First-principles data

r2SCAN, harmonic predicts that monoclinic praseodymium magnesium nickel oxide (Pr2MgNiO6) (P2_1/m) has a S_vib(298 K, r2SCAN) of 195 J/(mol K), a highest Γ-point phonon frequency without LO-TO splitting (r2SCAN) of 726 cm^-1, a r2SCAN most negative phonon frequency (0 if no imaginary modes) of 0 cm^-1, a r2SCAN-calculated lowest optical vibrational frequency at Γ (minus sign for imaginary modes) of 65 cm^-1, a first moment of the normalized r2SCAN phonon density of states of 348 cm^-1 and a zero-point energy EZP from r2SCAN phonons of 64.7 meV per atom. DFT-r2SCAN gives orthorhombic Pd-Cu compound Pd3Cu5 (Cmmm) an energy above the convex hull of 11 meV per atom, an atomisation energy per atom of 4.08 eV atom⁻¹, an electronic density of states at the Fermi level N(EF) of 0.35 per eV per atom, a bare Sommerfeld coefficient of 6.56 mJ/(mol K²) and a crystal density of 10.28 g cm⁻³.